Computed values

compound & space group & experiment & functional & result \\
\hline
rock-salt PbSe & Fm-3m & cohesive energy = 523 kJ/mol (heats of formation), density = 8.15 g/cm³ (300 K), formation enthalpy = -102.9 kJ/mol (298 K) & r2SCAN+rVV10 & energy above hull 0.0 meV/atom; cohesive energy 3.57 eV/atom; density 8.21 g/cm³; formation energy with spin-orbit coupling -0.563 eV/atom \\
Hg$_{3}$S$_{2}$Sn$_{2}$Te$_{3}$ & R3m, No. 160 & - & DFT-PBEsol & theoretical band gap 0.00 eV \\
Co$_{2}$Ni$_{4}$Rh$_{3}$ & P-1, No. 2 & - & DFT-r2SCAN & resistivity times mean free path along worst axis 12.6 ×10⁻¹⁶ Ω m²; spin polarisation of current 63 % \\
As$_{5}$BGa$_{4}$ & I-4m2, No. 119 & - & revPBE0 & theoretical smallest direct gap 1.864 eV \\